Simulation summary

HSE06 run on fresnoite-type Sr2TiSi2O8 finished: magnetic moment = 0.00 μB/formula unit
r2SCAN run on Sc2Mo2C3 (space group No. 12) finished: magnetic moment = 0.00 μB/formula unit
TM run on WFe4 (space group No. 139) (remark: another spin order may be lower) finished: magnetic moment = 8.53 μB/formula unit
HSE06 run on orthorhombic Sr2ScGaO5 finished: magnetic moment = 0.00 μB/formula unit
PBE run on A15 Ta3Au (space group No. 223) finished: magnetic moment = 0.00 μB/formula unit
r2SCAN run on AgCuPu2O8 (space group No. 2) finished: magnetic moment = 0.00 μB/formula unit
PBEsol run on Ba15Sn8MoTe24 (space group P1) finished: magnetic moment = 2.83 μB/formula unit
r2SCAN run on YPt (space group No. 63) finished: magnetic moment = 0.00 μB/formula unit
r2SCAN+rVV10 run on CaSc2Te4 (space group No. 12) finished: magnetic moment = 0.00 μB/formula unit
AM05 run on VNbO4 (space group No. 119) (remark: another spin order may be lower) finished: magnetic moment = 1.83 μB/formula unit
r2SCAN run on Tb3CuGeO7 (space group No. 173) (remark: 4f moments left out) finished: magnetic moment = 0.00 μB/formula unit
r2SCAN+rVV10 run on NdTe (space group No. 225) (remark: 4f moments left out) finished: magnetic moment = 0.00 μB/formula unit
r2SCAN run on WRuSi (space group No. 62) finished: magnetic moment = 0.00 μB/formula unit
r2SCAN+U run on ZnCoO2 (space group No. 33) finished: magnetic moment = 0.00 μB/formula unit
r2SCAN+U run on LaPu2F11 (space group No. 72) finished: magnetic moment = 0.00 μB/formula unit
r2SCAN run on LiGa(PO4)F (space group No. 2) finished: magnetic moment = 0.00 μB/formula unit
PBE run on Co2B (space group No. 140) finished: magnetic moment = 2.1 μB/formula unit
r2SCAN+rVV10 run on K3TlNbO3F3 (space group No. 38) finished: magnetic moment = 0.00 μB/formula unit
MGGAC run on Na2AlNiO4 (space group No. 10) (remark: not the ground state) finished: magnetic moment = 0.00 μB/formula unit
TM run on Fe2Co (space group No. 164) finished: magnetic moment = 6.91 μB/formula unit
r2SCAN run on Mg2Al4ZrSiN8 (space group No. 1) finished: magnetic moment = 0.00 μB/formula unit
r2SCAN run on YCd2 (space group No. 164) finished: magnetic moment = 0.00 μB/formula unit
r2SCAN run on Ce2SeF4 (space group No. 166) (remark: the magnetic order is undecided) finished: magnetic moment = 0.00 μB/formula unit
r2SCAN+U run on Cs3Co2Fe2O8 (space group No. 1) finished: magnetic moment = 1.00 μB/formula unit
r2SCAN+rVV10 run on MoS3 (space group No. 40) finished: magnetic moment = 0.00 μB/formula unit
LDA run on Tl2MnGeCl6 (space group No. 148) (remark: not the ground state) finished: magnetic moment = 5.0 μB/formula unit
r2SCAN run on CeMnSi (space group No. 129) finished: magnetic moment = 0.00 μB/formula unit
r2SCAN+rVV10 run on Co3InN (space group No. 221) finished: magnetic moment = 3.29 μB/formula unit
r2SCAN+rVV10 run on NaNbS3 (space group Pna21) finished: magnetic moment = 0.00 μB/formula unit
r2SCAN+rVV10 run on NaGaSn7 (space group No. 156) finished: magnetic moment = 0.00 μB/formula unit
r2SCAN run on CoFe2Pt4Ni5 (space group No. 25) (remark: another spin order may be lower) finished: magnetic moment = 13.86 μB/formula unit
r2SCAN run on HfW2VO8 (space group P-4m2) (remark: another spin order may be lower) finished: magnetic moment = 1.72 μB/formula unit